Simulation summary

Calculations on F2KOSc (space group P4/mmm) (temperature: 300) with self-consistent phonons (a learned potential corrected by PBEsol, on DFT's structure as the potential relaxed it when warm) yield a vibrational free energy at 300 K by SCPH in a potential corrected to PBEsol of 7.2 meV per atom, a vibrational entropy at 300 K by SCPH in a potential corrected to PBEsol of 129.5 J/(mol K) and a temperature from which it is stable by SCPH in a potential corrected to PBEsol of 0.0 K.

Calculations on BaSn4Te5 (space group I4/mmm) (temperature: 300) with self-consistent phonons (a learned potential corrected by PBEsol, on DFT's structure as the potential relaxed it when warm) yield a vibrational free energy at 300 K by SCPH in a potential corrected to PBEsol of -88.9 meV per atom, a vibrational entropy at 300 K by SCPH in a potential corrected to PBEsol of 533 J/(mol K) and a temperature from which it is stable by SCPH in a potential corrected to PBEsol of 210 K.

Calculations on CaLaLiSe3 (space group Imm2) (temperature: 300) with self-consistent phonons (a learned potential corrected by PBEsol, on DFT's structure as the potential relaxed it when warm) yield a vibrational free energy at 300 K by SCPH in a potential corrected to PBEsol of -38.3 meV per atom, a vibrational entropy at 300 K by SCPH in a potential corrected to PBEsol of 226.8 J/(mol K) and a temperature from which it is stable by SCPH in a potential corrected to PBEsol of 0.0 K.

Measurements on Br2Pb (orthorhombic, Pnma) find a standard entropy of 161.5 J/(mol K) (298 K). With self-consistent phonons (a learned potential corrected by PBEsol, on DFT's structure as the potential relaxed it when warm), we obtain for Br2Pb (space group Fm-3m) (temperature: 300) a vibrational free energy at 300 K by SCPH in a potential corrected to PBEsol of -87.1 meV per atom, a vibrational entropy at 300 K by SCPH in a potential corrected to PBEsol of 158.7 J/(mol K) and a temperature from which it is stable by SCPH in a potential corrected to PBEsol of 0.0 K.